Compound, Functional, Result
orthorhombic Nb₃B₄ (001)/rhombohedral NaErS₂ (0001) stack, r2SCAN+rVV10, shortest distance across 2.56 Å; interface dipole 3.28 eV
hexagonal tungsten carbide (11-20)/aragonite-type neodymium orthoborate (100) stack, r2SCAN+rVV10, shortest distance across 2.03 Å; interface dipole 1.59 eV
cubic scandium trialuminide (100)/orthorhombic barium titanate (100) stack, r2SCAN+rVV10, shortest distance across 2.38 Å; interface dipole -0.70 eV
P21/c Co2Al9(101) on P63/mmc WS2(0001), r2SCAN+rVV10, shortest distance across 2.16 Å
WC-type molybdenum phosphide (10-11)/wurtz-stannite Cu₂CdSiSe₄ (110) stack, r2SCAN+rVV10, shortest distance across 2.33 Å; interface dipole 0.0560 eV
δ-NbN (100)/tetragonal strontium peroxide (001) stack, r2SCAN+rVV10, shortest distance across 1.77 Å; interface dipole -0.404 eV
"I-42d MgGeP2(001) on P63/mmc InGaO3(11-20), fit 2", r2SCAN+rVV10, shortest distance across 1.93 Å
"body-centered tetragonal indium (110)/rhombohedral KErTe₂ (11-20) stack, lattice match 4", r2SCAN+rVV10, shortest distance across 2.95 Å; interface dipole 0.389 eV
cubic ScPt (110)/tetragonal lead titanate (100) stack, r2SCAN+rVV10, shortest distance across 2.00 Å; interface dipole 0.0798 eV
fcc copper (111)/rock-salt magnesium oxide (100) stack, r2SCAN+rVV10, shortest distance across 2.41 Å; interface dipole 1.81 eV
tetragonal Ti₅Si₄ (001)/tetragonal Ba₃In₂O₆ (001) stack, r2SCAN+rVV10, shortest distance across 1.83 Å; interface dipole 1.05 eV
monoclinic Ni₃Sn₄ (001)/cubic rubidium chloride (100) stack, r2SCAN+rVV10, shortest distance across 2.53 Å; interface dipole 1.21 eV
orthorhombic copper monotelluride (001)/chalcopyrite copper indium telluride (001) stack, r2SCAN+rVV10, shortest distance across 3.62 Å; interface dipole -0.21 eV
I4/mmm WSi2(001) on Pm-3m Ca3SnO(100), r2SCAN+rVV10, shortest distance across 1.68 Å; interface dipole 2.56 eV
orthorhombic titanium digermanide (001)/monoclinic niobium pentoxide (100) stack, r2SCAN+rVV10, shortest distance across 1.91 Å; interface dipole -1.30 eV
β-Mo₂N (001)/trigonal platinum disulfide (0001) stack, r2SCAN+rVV10, shortest distance across 2.43 Å; interface dipole -1.57 eV